| Formula | Space group | Functional | Result |
|---|---|---|---|
| hexagonal TiSiC2 | P63mc | MACE-MPA-0 (machine-learned potential) | unit cell volume 92.50 Å³; number of formula units Z 2; volume per atom 11.56 Å³ |
| LiMn2I6 | P-31m | r2SCAN+U+rVV10 | unit cell volume (9 atoms) 295.6 Å³ |